Computed values

According to r²SCAN, ScCu₂YO₂Se₂ [P4mm, #99] has a highest longitudinal-optic (LO) polar mode frequency of 594 1/cm.

According to r2SCAN+rVV10, BiPb₂Eu [P4/mmm, #123] has an unscreened Drude plasma energy of 5.52 eV, a smallest eigenvalue of the unscreened plasma frequency tensor of 4.99 eV, a lowest plasmon energy of 12.50 eV, a negative of the ratio of the real to the imaginary part of the permittivity at 633 nm of 0.89, a solar absorptance αs (opaque) of 25 % and a daylight transmission at 10 nm thickness of 20 %.

According to r²SCAN, Ni2ZnAl2 [P4/mbm] has an elastic modulus c11 of 235 GPa, an elastic modulus c12 of 101 GPa, an elastic modulus c13 of 113 GPa, an elastic modulus c33 of 196 GPa, an elastic modulus c44 of 98.7 GPa and an elastic modulus c66 of 65.3 GPa.

At the HSE06+D3 level, Cu₂SiO₆Se [P-1, #2] shows a theoretical smallest direct gap of 3.47 eV and a volumetric mass density of 4.23 g cm⁻³.